Calculated properties

* Hf$_2$PbSi in Pmn2$_1$, #31: GGA-PBE cell volume (Z = 2) 168.7 Å³, volume per atom 21.08 Å³
* PdNiGeSi in Pm, #6: r²SCAN cell volume 112.1 Å³, number of atoms in the cell 8
* GaAl$_2$B$_2$As$_5$ in R3m, #160: GGA-PBEsol cell volume (hexagonal axes) 571.3 Å³, number of atoms in the cell 30, volume per atom 19.04 Å³
* MnFe$_5$Ni in I4mm, #107: MACE-MPA-0 (machine-learned potential) cell volume (14 atoms) 159.9 Å³, volume per atom 11.42 Å³
* ScCr$_2$B$_4$ in Immm, #71: r²SCAN cell volume 131.5 Å³, number of atoms in the cell 14, volume per atom 9.390 Å³
* palmierite-type Ba$_3$Nb$_2$O$_8$: r2SCANh cell volume (hexagonal axes, 39 atoms) 677.0 Å³
* germanium(IV) selenide in Pa-3, #205: r2SCAN+rVV10 cell volume 297.6 Å³, number of atoms in the cell 12
* Sc2HfZrN4 in P2/m: r²SCAN cell volume (8 atoms) 92.72 Å³
* Li5Ba6Cu5MgGe4Si2S24 in P1: r²SCAN cell volume (47 atoms) 1068 Å³, volume per atom 22.73 Å³
* MgLaZnIn$_2$ in I-4m2, #119: PET-MAD-S 1.6 (machine-learned potential) cell volume 241.7 Å³, number of formula units Z 2
* YAlGeO$_5$ in C2/c, #15: r²SCAN cell volume 358.1 Å³, number of atoms in the cell 32
* CdNpF$_6$ in R-3, #148: r²SCAN cell volume (hexagonal axes) 425.3 Å³, number of atoms in the cell 24
* Cd$_2$GeSe$_4$ in I-42m, #121: PET-MAD-S 1.6 (machine-learned potential) cell volume (Z = 2) 401.3 Å³
* NiAu$_5$ in Cmmm, #65: EAM (force field) cell volume 192.7 Å³, number of atoms in the cell 12, volume per atom 16.06 Å³
* BaMgPd$_2$Al$_2$ in P-3m1, #164: r²SCAN cell volume (Z = 1) 134.2 Å³
* BiRhTe$_3$ in Pnma, #62: GGA-PBE cell volume (20 atoms) 581.8 Å³